Calculated properties

- Th3CO4 (No. 166): r2SCAN, harmonic ratio of the lowest phonon gap's upper edge to its lower (1 if there is no gap) by r2SCAN 1.04, zero-point energy by r2SCAN 51.7 meV per atom, vibrational entropy at 298 K by r2SCAN 196.0 J/(mol K)
- Ba5Ga2Sn5 (No. 12): DFT-r2SCAN energy above hull 97 meV/atom, cohesive energy 3.34 eV/atom, states at Fermi level 0.37 per eV per atom, unenhanced Sommerfeld coefficient 10.4 mJ/(mol K²), density 5.42 g/cm³, formation energy with spin-orbit coupling -0.666 eV/atom